Simulation summary

Within r2SCAN+rVV10, the CsCuUSe₃(100) surface (Cmcm) (CsCuUSe₃ termination above CsCuUSe₃, from the bulk band edges) is found to have a surface electron affinity χ of 3.64 eV. the MgZn₂N₂(101̄1) surface (P3̄m1) (slab thickness = 12.8 Å) was studied in r2SCAN, where its surface electron affinity χ equals 3.26 eV. the O3-potassium chromite(101̄1) surface (a half-occupied layer of K termination above O, from the bulk band edges) was studied in r2SCAN+U (remark: The ionisation energy lies outside the usual range, so it may be wrong), where its surface electron affinity χ equals -1.58 eV. the CaFe2O4-type strontium yttrium oxide(100) surface (a half-occupied layer of Sr termination above O, from the bulk band edges) was studied in r2SCAN, where its surface electron affinity χ equals -0.45 eV. the Na₂Li₂CaBi₂(112̄0) surface (R3̄m) (slab thickness = 4.9 Å) was studied in r2SCAN, where its surface electron affinity χ equals 2.60 eV. A 2D slab of In₂Ga₂Se₃Te was studied in PBEsol (remark: doubtful), where its electron affinity χ equals 4.44 eV. The (001) surface of Ag(AsF6)F (Pnma) (ending in 2 F over F, As (out of AsF2), F, 2 F (out of AsF2) and F, from the bulk band edges) was studied in r2SCAN (remark: The electron affinity lies outside the usual range, so it may be wrong), where its surface electron affinity χ equals 9.61 eV. the Mg₂TaN₃(131) surface (C2/m) (Mg₂TaN₃ termination above Mg₂TaN₃, from the bulk band edges) was studied in HSE06, where its surface electron affinity χ equals 2.75 eV.